Calculated properties

compound; space group; functional; electron mobility at room temperature (AMSET) [cm2/V·s]; maximum n-type power factor at room temperature (AMSET) [μW/(cm K²)]; n-type Seebeck coefficient S (10¹⁹ cm⁻³, 300 K, AMSET) [uV/K]; peak n-type ZT at room temperature with an assumed lattice thermal conductivity; AMSET electron mobility along the second-best axis at room temperature [cm2/V·s]; polar optical phonon scattering rate of electrons in the pure crystal at room temperature [per ps]
AgGa2AsSe2; I-4m2, tetragonal; AMSET without the carriers' screening of phonons (r²SCAN's bands fitted to HSE06's, with spin-orbit coupling); 1173; 5.1; -75; 0.14; 1314; 14.3